RuBrCl7 (P-1)
functional: r2SCAN+rVV10
magnetic moment: 0.00 μB per formula unit

TaCo6Ti5 (Cmmm)
functional: DFT-PBEsol
total magnetic moment per formula unit: 5.03 μB